VMnMg2N4 [Pmn2_1] / HSE / calculated band gap Eg: 0.00 eV